Calculations on Mg2Si (space group Fm-3m) with PBEsol+D3(BJ) yield a cell volume V of 243.7 Å³ and a number of formula units Z of 4.

With r2SCAN+D3(BJ), we obtain for CO<sub>2</sub> (space group Pnma) (remark: doubtful: two programs disagree under rVV10) a unit cell volume (12 atoms) of 168.3 Å³.